cubic Sn2Pd21P6 (space group Fm-3m)
functional: r2SCAN
mean atoms-in-molecules (AIM) charge on Pd: -0.08 e
mean atoms-in-molecules (AIM) charge on Sn: 0.76 e
mean atoms-in-molecules (AIM) charge on P: 0.02 e

LiBa3RuIrO9 (space group P63mc)
functional: r2SCAN
total magnetic moment per atom: 0.00 μ_B/atom

tetragonal AlAgCa6 (space group I4/mmm)
functional: r2SCAN
unscreened intraband plasma energy: 3.57 eV
lowest principal unscreened plasma frequency: 3.49 eV
lowest volume plasmon energy Ep: 9.70 eV
plasmonic quality factor −ε1/ε2 at 633 nm: 1.9
percentage of solar radiation absorbed by an opaque slab: 29 %
luminous transmittance T_lum for a 10 nm thin film: 62 %

MoRh6Pt2 (space group C2/m)
functional: r2SCAN
width of the energy range where the principal components of Re ε differ in sign: 0.00 eV
absorptive part ε2 of the interband dielectric function averaged from 800 to 2500 nm: 112